{"compound": "VNb2Mo4", "space_group": "R3m", "method": "hybrid DFT (HSE06)", "volume of the conventional unit cell (hexagonal axes, 21 atoms) [Å³]": 340.3}
{"compound": "IrSeSn", "space_group": "P21/c, no. 14", "method": "optB86b-vdW", "volume of the conventional unit cell [Å³]": 246.0, "number of formula units Z": 4}
{"compound": "F6KSb", "space_group": "R-3, no. 148", "method": "PBE0", "volume of the conventional unit cell (hexagonal axes) [Å³]": 566.2, "number of formula units Z": 3}
{"compound": "GeMgY", "space_group": "I4/mmm, no. 139", "method": "DFT (r2SCAN)", "volume of the conventional unit cell (12 atoms) [Å³]": 266.8}
{"compound": "Bi7Ga8Sb", "space_group": "F-43m, no. 216", "method": "r²SCAN+rVV10", "volume of the conventional unit cell (Z = 4) [Å³]": 1992}
{"compound": "thiogallate-type Al2CdSe4", "method": "DFT (r2SCAN)", "volume of the conventional unit cell (Z = 2) [Å³]": 365.0, "volume per atom [Å³]": 26.07}
{"compound": "CdHfO3", "space_group": "R-3, no. 148", "method": "DFT-PBEsol", "volume of the conventional unit cell (hexagonal axes, Z = 6) [Å³]": 390.1}
{"compound": "Ge4PbSi4Sn3", "space_group": "P1, no. 1", "method": "hybrid DFT (HSE06)", "volume of the conventional unit cell (Z = 1) [Å³]": 309.0}
{"compound": "C26H16O2", "space_group": "P2/c, no. 13", "method": "rVV10", "volume of the conventional unit cell (88 atoms) [Å³]": 821.3}
{"compound": "CdMgPb2S6Sn2", "space_group": "C2, no. 5", "method": "DFT (r2SCAN)", "volume of the conventional unit cell [Å³]": 566.6, "number of formula units Z": 2}
{"compound": "pyrochlore KO6Os2", "method": "SCAN", "volume of the conventional unit cell [Å³]": 1017, "number of formula units Z": 8}
{"compound": "TiMo2Se2S4", "space_group": "P3m1", "method": "r²SCAN+rVV10", "volume of the conventional unit cell [Å³]": 178.6, "number of formula units Z": 1}
{"compound": "AlAsGaP", "space_group": "I212121, no. 24", "method": "PET-OMAD-S (machine-learned potential)", "volume of the conventional unit cell (16 atoms) [Å³]": 344.0}
{"compound": "ordered Ge0.25Si0.75", "space_group": "P-6m2, no. 187", "method": "PET-OMAD-S (machine-learned potential)", "volume of the conventional unit cell (8 atoms) [Å³]": 164.7, "volume per atom [Å³]": 20.59}
{"compound": "Co2CuGaTe4", "space_group": "I-42m, no. 121", "method": "vdW-DF-cx", "remark": "not the ground state; doubtful", "volume of the conventional unit cell [Å³]": 396.0, "number of formula units Z": 2}
{"compound": "Cr2Se6U", "space_group": "C2/m, no. 12", "method": "r²SCAN+rVV10", "volume of the conventional unit cell [Å³]": 428.4, "number of atoms in the cell": 18, "volume per atom [Å³]": 23.80}
{"compound": "Br10K4ORu2", "space_group": "I4/mmm, no. 139", "method": "r²SCAN+rVV10", "volume of the conventional unit cell (34 atoms) [Å³]": 973.4}
{"compound": "zinc-blende ZnSe", "space_group": "F-43m", "method": "PBEsol+U", "volume of the conventional unit cell (Z = 4) [Å³]": 172.8}
{"compound": "Cl3Tl", "space_group": "R-3c, no. 167", "method": "r²SCAN+rVV10", "volume of the conventional unit cell (hexagonal axes) [Å³]": 616.6, "number of formula units Z": 6}
{"compound": "SSe3TiW", "space_group": "C2/m, no. 12", "method": "r²SCAN+D3(BJ)", "volume of the conventional unit cell (24 atoms) [Å³]": 494.6}
{"compound": "CoMgNi", "space_group": "Imma, no. 74", "method": "DFT (r2SCAN)", "volume of the conventional unit cell (12 atoms) [Å³]": 158.2}
{"compound": "W2SnSe5Te", "space_group": "Cm", "method": "optB88-vdW", "volume of the conventional unit cell [Å³]": 454.7, "number of atoms in the cell": 18}
{"compound": "MnAuAg", "space_group": "I4mm", "method": "PET-OMat-S (machine-learned potential)", "volume of the conventional unit cell [Å³]": 101.3, "number of atoms in the cell": 6, "volume per atom [Å³]": 16.89}
{"compound": "AlO4W", "space_group": "Cmmm, no. 65", "method": "DFT (r2SCAN)", "volume of the conventional unit cell (12 atoms) [Å³]": 118.8}
{"compound": "Sb2Se2Sn2Te3", "space_group": "Cm, no. 8", "method": "DFT (r2SCAN)", "volume of the conventional unit cell (Z = 2) [Å³]": 575.4, "volume per atom [Å³]": 31.97}
{"compound": "CoNi4Al5", "space_group": "P4/mmm", "method": "MEAM (force field)", "volume of the conventional unit cell (Z = 1) [Å³]": 119.0}
{"compound": "C4CrTaTi4", "space_group": "P3m1, no. 156", "method": "DFT-PBEsol", "volume of the conventional unit cell (Z = 1) [Å³]": 116.9}
{"compound": "FeGe3K2Se8", "space_group": "P21, no. 4", "method": "DFT-PBE", "volume of the conventional unit cell (56 atoms) [Å³]": 1732, "volume per atom [Å³]": 30.92}
{"compound": "NbSn2", "space_group": "Fddd", "method": "MACE-MPA-0 (machine-learned potential)", "volume of the conventional unit cell [Å³]": 1094, "number of formula units Z": 16, "volume per atom [Å³]": 22.79}
{"compound": "Cu3SbSe3", "space_group": "Pnma", "method": "revPBE", "volume of the conventional unit cell [Å³]": 616.3, "number of atoms in the cell": 28}
{"compound": "Cd6STe5", "space_group": "I222, no. 23", "method": "DFT-PBEsol", "volume of the conventional unit cell (24 atoms) [Å³]": 691.6}
{"compound": "Ba2LaRuO6", "space_group": "R-3", "method": "SevenNet-l3i5 (machine-learned potential)", "volume of the conventional unit cell (hexagonal axes, Z = 3) [Å³]": 484.1}